{"formula": "orthorhombic SnS(100)/orthorhombic InI(001) interface", "xc": "r2SCAN+rVV10 with HSE06 band edges", "valence offset (film less substrate) [eV]": -0.0683, "conduction offset (film less substrate) [eV]": -0.256}
{"formula": "rock-salt MgO(100)/trigonal CaMg2Sb2(10-11) interface", "xc": "r2SCAN+rVV10 with HSE06 band edges", "valence offset (film less substrate) [eV]": -2.92, "conduction offset (film less substrate) [eV]": 2.60}